Computed values

Q: What does r²SCAN+rVV10 give for P2S6Sn (space group R3)?
A: The vibrational contribution to the entropy at 50 K is 23.4 J/(mol K), the vibrational contribution to the entropy at 100 K is 73.8 J/(mol K), the vibrational contribution to the entropy at 200 K is 166.5 J/(mol K), the vibrational contribution to the entropy at 298 K is 237.6 J/(mol K), the vibrational contribution to the entropy at 600 K is 379.8 J/(mol K) and the vibrational contribution to the entropy at 1000 K is 491.4 J/(mol K).

Q: What does r²SCAN+rVV10 give for a-HfSrOx (Hf:Sr = 57:43) (remark: a learned potential made the glass)?
A: The phonon entropy at room temperature is 2.80 k_B per atom and the vibrational zero-point energy is 59.3 meV atom⁻¹.

Q: What does r²SCAN give for La3Ni4Sb4 (space group Immm)?
A: The hull distance is 48 meV atom⁻¹, the cohesive energy of the solid is 4.54 eV per atom, the DOS(E_F) is 0.43 per eV per atom, the Sommerfeld constant without mass enhancement is 11.2 mJ/(mol K²), the ρ_calc is 7.68 g/cc and the formation enthalpy with spin-orbit coupling is -0.846 eV per atom.

Q: What does r²SCAN give for MgPt3Sn5 (space group C2/c)?
A: The hull distance is 0.0 meV atom⁻¹, the cohesive energy of the solid is 4.47 eV per atom, the DOS(E_F) is 0.33 per eV per atom, the Sommerfeld constant without mass enhancement is 6.93 mJ/(mol K²), the ρ_calc is 10.16 g/cc and the formation enthalpy with spin-orbit coupling is -0.554 eV per atom.

Task: estimate the PBEsol+DMFT result for infinite-layer CaCuO2.
Answer: linear specific heat coefficient γ 3.760 mJ/(mol K²)

Task: estimate the r²SCAN result for Fe2Ga8Sm (space group Pbam).
Answer: hull distance 24 meV atom⁻¹, DOS(E_F) 0.23 per eV per atom, Sommerfeld constant without mass enhancement 5.9 mJ/(mol K²), ρ_calc 7.63 g/cc and total magnetic moment without the 4f contribution 0.00 μB per formula unit

Task: estimate the r²SCAN result for Fe3Al2Si3 (space group P-1).
Answer: heat capacity at constant volume (50 K) 11.2 J/(mol K), heat capacity at constant volume (100 K) 58.4 J/(mol K), heat capacity at constant volume (200 K) 132.8 J/(mol K), heat capacity at constant volume (298 K) 164.0 J/(mol K), heat capacity at constant volume (600 K) 189.6 J/(mol K) and heat capacity at constant volume (1000 K) 196.0 J/(mol K)

Task: estimate the r²SCAN+U result for F6ScW (space group R-3).
Answer: vibrational contribution to the entropy at 50 K 19.2 J/(mol K), vibrational contribution to the entropy at 100 K 62.4 J/(mol K), vibrational contribution to the entropy at 200 K 142.4 J/(mol K), vibrational contribution to the entropy at 298 K 204.8 J/(mol K), vibrational contribution to the entropy at 600 K 331.2 J/(mol K) and vibrational contribution to the entropy at 1000 K 429.6 J/(mol K)

Task: estimate the r²SCAN result for CrB-type GeSr (space group Cmcm).
Answer: hull distance 0.0 meV atom⁻¹, cohesive energy of the solid 3.56 eV per atom, DOS(E_F) 0.26 per eV per atom, Sommerfeld constant without mass enhancement 1.24 mJ/(mol K²) and ρ_calc 4.62 g/cc

Q: What does r²SCAN give for Hf3Pd12Y (space group P4/mmm)?
A: The hull distance is 0.0 meV atom⁻¹, the cohesive energy of the solid is 5.42 eV per atom, the DOS(E_F) is 0.09 per eV per atom, the Sommerfeld constant without mass enhancement is 3.5 mJ/(mol K²), the ρ_calc is 12.27 g/cc and the formation enthalpy with spin-orbit coupling is -0.894 eV per atom.

Q: What does r²SCAN give for Ni5Se8 (space group F-43m)?
A: The hull distance is 13 meV atom⁻¹, the cohesive energy of the solid is 3.68 eV per atom, the DOS(E_F) is 0.53 per eV per atom, the Sommerfeld constant without mass enhancement is 16.1 mJ/(mol K²) and the ρ_calc is 6.35 g/cc.

Q: What does r²SCAN, quasi-harmonic to first order, at constant pressure, with the electrons' part, if any give for Al2H6K2O7 (space group Aea2)?
A: The C_P (r²SCAN, T = 300 K) is 253 J/(mol K).

Task: estimate the r²SCAN result for orthorhombic BaGeO3.
Answer: heat capacity at constant volume (50 K) 27.5 J/(mol K), heat capacity at constant volume (100 K) 53.0 J/(mol K), heat capacity at constant volume (200 K) 81.5 J/(mol K), heat capacity at constant volume (298 K) 97.5 J/(mol K), heat capacity at constant volume (600 K) 115.5 J/(mol K) and heat capacity at constant volume (1000 K) 121.0 J/(mol K)

Q: What does r²SCAN give for Al8Cu4Y (space group I4/mmm)?
A: The heat capacity at constant volume (50 K) is 52 J/(mol K), the heat capacity at constant volume (100 K) is 159 J/(mol K), the heat capacity at constant volume (200 K) is 260 J/(mol K), the heat capacity at constant volume (298 K) is 292 J/(mol K), the heat capacity at constant volume (600 K) is 316 J/(mol K) and the heat capacity at constant volume (1000 K) is 321 J/(mol K).

Task: estimate the r²SCAN result for sinhalite (AlBMgO4).
Answer: vibrational contribution to the entropy at 50 K 0.7 J/(mol K), vibrational contribution to the entropy at 100 K 7.7 J/(mol K), vibrational contribution to the entropy at 200 K 37.1 J/(mol K), vibrational contribution to the entropy at 298 K 71.4 J/(mol K), vibrational contribution to the entropy at 600 K 161.7 J/(mol K) and vibrational contribution to the entropy at 1000 K 242.2 J/(mol K)

Q: What does r²SCAN give for Co2NbRu (space group P4/mmm)?
A: The hull distance is 61 meV atom⁻¹, the cohesive energy of the solid is 5.64 eV per atom, the DOS(E_F) is 0.58 per eV per atom, the Sommerfeld constant without mass enhancement is 5.44 mJ/(mol K²) and the ρ_calc is 9.85 g/cc.

Task: estimate the r²SCAN, quasi-harmonic to first order, at constant pressure, with the electrons' part, if any result for Ca6ZrO8 (space group Fm-3m).
Answer: C_P (r²SCAN, T = 300 K) 314 J/(mol K)

Task: estimate the PBEsol+DMFT result for AgNi2Ga (space group P4/mmm).
Answer: linear specific heat coefficient γ 3.028 mJ/(mol K²)

Task: estimate the PBEsol+DMFT result for CoGePtSi (space group P4mm) (on the lattice of PtTiGeSi).
Answer: linear specific heat coefficient γ 10.268 mJ/(mol K²)

Task: estimate the r²SCAN+rVV10 result for a-Si–Se (37 at.% Si and 63 at.% Se) (remark: a learned potential made the glass).
Answer: phonon entropy at room temperature 4.04 k_B per atom and vibrational zero-point energy 40.7 meV atom⁻¹

Task: estimate the r²SCAN result for CLa6Mg23 (space group Fm-3m).
Answer: hull distance 0.0 meV atom⁻¹, cohesive energy of the solid 2.49 eV per atom, DOS(E_F) 0.75 per eV per atom, Sommerfeld constant without mass enhancement 52.8 mJ/(mol K²) and ρ_calc 3.03 g/cc

Q: What does PBEsol+DMFT give for o-MAX AlC2Mo2Ti?
A: The linear specific heat coefficient γ is 7.410 mJ/(mol K²).

Task: estimate the harmonic phonons (r²SCAN+U, with PBEsol+U's Born charges) result for Ca2FeMo3O12 (space group C2/c).
Answer: vibrational entropy at 298 K (r2SCAN+U) 371 J/(mol K), harmonic isochoric heat capacity at 298 K from r2SCAN with a Hubbard U correction 337 J/(mol K), wavenumber of the softest cell-doubling mode from r²SCAN+U (negative when imaginary) 17 cm-1, r2SCAN+U top-to-bottom frequency ratio of the first phonon gap (1 if gapless) 1.58, highest zone-centre mode frequency from r²SCAN+U, neglecting LO–TO splitting 905 cm-1 and lowest phonon frequency ω_min in r2SCAN+U (negative if imaginary, otherwise set to 0) 0 cm-1

Q: What does r²SCAN give for Ag2Sr5Zn (space group I4/mcm)?
A: The hull distance is 3 meV atom⁻¹, the cohesive energy of the solid is 2.22 eV per atom, the DOS(E_F) is 0.57 per eV per atom, the Sommerfeld constant without mass enhancement is 10.88 mJ/(mol K²) and the ρ_calc is 4.15 g/cc.